DFT results

According to DFT (PBE), the (001) face of LuZrSb (P4/nmm) has a workfunction of 2.60 eV.

At the DFT (PBE) level, the (010) face of Hf₄CN (Cmmm) (3.8 Å thick) shows a workfunction of 3.71 eV.

At the DFT (r2SCAN) level, the (211) surface of Mg2Ga (I4/mcm) shows a workfunction of 3.82 eV.

At the DFT (r2SCAN) level, the (101̄0) face of Au₂CuSn₃ (P3̄m1) (3.7 Å thick) shows a workfunction of 4.50 eV.